Computed values

formula, symmetry, case, theory, remark, result
AlInAsBi, Pmm2, on the lattice of AlInSbBi, GGA-PBEsol, without LO-TO splitting, maximum zone-center phonon frequency (no LO-TO splitting) 272 cm⁻¹
Ca3Mn2Cu2As4, P-3m1, -, r²SCAN, -, K0 65 GPa
ZrS2, P63mc, "N on S's site, site 2a at 0 0 0.12", HSE, -, (+1/-1) charge transition level above the VBM 0.14 eV; (+1/-1) charge transition level below the CBM 1.64 eV
Mg₂MnTiO₅ (magnesium manganese titanium oxide), "Ima2, No. 46", -, derived from Berry phases for the Born charges (r2SCAN+U), -, largest principal value of Z*(Ti) 5.89 e